Calculated properties

[hybrid DFT (HSE06)] PbGeSi2O8 (Immm): unit cell volume = 229.4 Å³, number of atoms in the cell = 24
[MACE-MPA-0 (machine-learned potential)] KU2Se6 (Immm): unit cell volume (Z = 2) = 495.6 Å³, volume per atom = 27.53 Å³
[RPBE] CuFeS2 (copper iron sulfide) (I-42d, No. 122): unit cell volume (Z = 4) = 300.2 Å³
[r2SCAN+U] vanadium tungsten oxide (VWO4) (Cmmm, No. 65): unit cell volume = 131.0 Å³, number of formula units Z = 2